DFT-PBEsol predicts that PbTi2SnO6 (lead titanium tin oxide) (space group Amm2) (-1% uniaxial deformation along [100]) has a theoretical Eg of 1.2 eV.
DFT-r2SCAN predicts that SrMg3Zn2 (space group P6/mmm) has a modulus of rigidity (G) of 23.8 GPa, a Young's modulus of 59.6 GPa, a Poisson's ratio σ of 0.25, a density ρ of 3.42 g cm⁻³, a bulk modulus B of 39.9 GPa and an elastic anisotropy (universal index) of 0.34.
r²SCAN+SOC gives an yttrium-for-ruthenium substitution in orthorhombic RuB2 (substituted fraction x = 1/8) a DOS within ~0.4 eV of EF of 0.286 states/eV per atom.
r²SCAN+U gives CsRbMnF6 (cesium rubidium manganese fluoride) (space group F-43m) an average volume per atom of 19 Å³ per atom.
DFT-r2SCAN gives SrRhCuSb2 (strontium rhodium copper antimonide) (space group P4/nmm) an optical reflectivity R at 450 nm of 43 %, an optical reflectivity R at 550 nm of 42 %, an optical reflectivity R at 633 nm of 51 % and an optical reflectivity R at 650 nm of 53 %.
DFT-r2SCAN predicts that intermetallic V4CoIr4 (space group I4/mmm) has a ρλ product along the least favorable axis of 17.3 ×10⁻¹⁶ Ω m².
r²SCAN+rVV10 predicts that BiSb2 (space group P-3m1) has an optical reflectivity R at 450 nm of 78 %, an optical reflectivity R at 550 nm of 77 %, an optical reflectivity R at 633 nm of 70 % and an optical reflectivity R at 650 nm of 70 %.
DFT-r2SCAN gives Ce2UNpN4 (cerium uranium neptunium nitride) (space group P2/m) a density of states at the Fermi energy of 0.79 per eV per atom.
DFT-r2SCAN predicts that LaRhZnGe2 (lanthanum rhodium zinc germanide) (space group I-4m2) has an unscreened intraband plasma energy of 3.73 eV, a smallest principal Drude plasma energy ħω_p of 3.53 eV, an energy of the lowest-lying plasmon of 14.94 eV, a solar absorptance at zero transmittance of 47 %, a daylight transmission at 10 nm thickness of 26 % and a hyperbolic bandwidth of 0.00 eV.
DFT-r2SCAN gives CoGeON (space group P4/mmm) an average atomic basin volume of cobalt from Bader analysis of 9.0 Å³, an average atomic basin volume of germanium from Bader analysis of 9.1 Å³, an average atomic basin volume of oxygen from Bader analysis of 10.2 Å³ and an average atomic basin volume of nitrogen from Bader analysis of 10.9 Å³.
r²SCAN, against HSE06's band edges gives interstitial hydrogen in Cu3Hg3Be3Al2BTe12 (space group I-4) an E_f(H_i⁺, EF = E_VBM) of 1.44 eV.
PET-MAD-S 1.6+D3(BJ) (machine-learned potential) predicts that AgNCO (space group P21/m) (under biaxial strain of +2% in the (001) plane) has an energy relative to the unstrained structure of 1.063 meV atom⁻¹ and an avg. in-plane stress (+ = tension) of 0.598 GPa.